Calculated properties

Crystal & Space group & Functional & Result \\
\hline
YAg2 intermetallic & I4/mmm & PET-OMAD-S (machine-learned potential) & cell volume V 122.9 Å³; number of atoms in the cell 6 \\
MgSc3In2 intermetallic & P-3m1 & r²SCAN+D3(BJ) & cell volume V 262.6 Å³; number of formula units Z 2 \\